Simulation summary

Crystal, Space group, Case, Functional, Result
potassium lanthanum hexacyanoferrate(II), P-31c, "(10-12) surface plane, top layer N, then N (out of C2N), 2 C (out of C2N) and N", r²SCAN, displacement of surface nitrogen atoms away from the middle of the slab -0.96 Å
C4Zr5, R-3m, "(10-11) surface plane, top layer Zr, then C, Zr, C, Zr, Zr, C and C", r²SCAN, displacement of surface zirconium atoms away from the middle of the slab -0.21 Å